## orthorhombic zinc selenate (Cmcm, No. 63), 300 K
r2SCAN meta-GGA results
median mean free path (MFP) of heat-conducting phonons: 14 nm
median velocity of the phonons responsible for heat conduction: 2.6 km s⁻¹
median τ_ph (heat carriers): 4.4 ps

## ZnPtF6 (R-3), at 300 K
r2SCAN meta-GGA results
median mean free path (MFP) of heat-conducting phonons: 23 nm
median velocity of the phonons responsible for heat conduction: 2.5 km s⁻¹
median τ_ph (heat carriers): 9.3 ps

## AgCu2PS4 (I-42m), at 300 K
r2SCAN meta-GGA results
median mean free path (MFP) of heat-conducting phonons: 11 nm
median velocity of the phonons responsible for heat conduction: 1.9 km s⁻¹
median τ_ph (heat carriers): 5.7 ps

## orthorhombic BaCe2O4 (Pnma, No. 62), 300 K
r2SCAN+U results
median mean free path (MFP) of heat-conducting phonons: 15 nm
median velocity of the phonons responsible for heat conduction: 2.3 km s⁻¹
median τ_ph (heat carriers): 6.8 ps